First-principles data

HSE06 hybrid DFT run on Nb3VMo2Si4 (space group Amm2) finished: unit cell volume (Z = 2) = 293.9 Å³
SevenNet-l3i5 (machine-learned potential) run on PtNi3Ge2Si2 (space group P4mm) finished: cell volume (Z = 1) = 106.7 Å³